| compound | symmetry | method | reflectance (λ = 450 nm) [%] | reflectance (λ = 550 nm) [%] | reflectance (λ = 633 nm) [%] | reflectance (λ = 650 nm) [%] |
|---|---|---|---|---|---|---|
| Ca-Sc-Pd-Ga compound CaSc2Pd4Ga | R-3m | r²SCAN | 37 | 43 | 46 | 49 |